| compound | space group | method | remark | result |
|---|---|---|---|---|
| BaAgNbSe4 | P21/m | r2SCAN+rVV10 | - | principal EFG component V_zz at the Nb site -4.65 ×10²¹ V/m²; asymmetry parameter η of the Nb EFG tensor 0.42; absolute value of the nuclear quadrupole coupling constant of niobium 36.0 MHz; highest NQR transition frequency for Nb 5.92 MHz |
| P-3m1 Er2O2Se(0001) on Fddd Sc2Se3(001) | - | r2SCAN+rVV10 | - | ideal work of separation 0.83 J/m²; minimum distance across the interface d_min 2.00 Å; interfacial dipole -0.91 eV |
| Mg5In2Ga | I4/mmm, no. 139 | PBEsol | - | density of states within about 0.2 eV of the Fermi energy 0.413 states/eV per atom; shear modulus (VRH average) 21.16 GPa; Hill-averaged Young's modulus 54.79 GPa; C11 74.78 GPa; C12 29.55 GPa; C13 30.90 GPa |
| YAgMgTe3 | P2_1/m, no. 11 | r2SCAN with spin–orbit coupling | The undoped crystal's own electrons and holes change the coefficient by 10 μV/K or more up to 10¹⁸ per cm³ at 600 K and up to 10¹⁹ at 900 K, and the second set's often at heavier doping and lower temperature too. Those values, of which some even have their sign reversed, hang on the gap, and on giving electrons and holes the same relaxation time. r2SCAN usually makes a gap too narrow. HSE06 gives these bands a gap of 0.89 eV | thermoelectric power of the undoped crystal at 300 K -212 μV/K; thermoelectric power of the undoped crystal at 600 K -220 μV/K; thermoelectric power of the undoped crystal at 900 K -200 μV/K |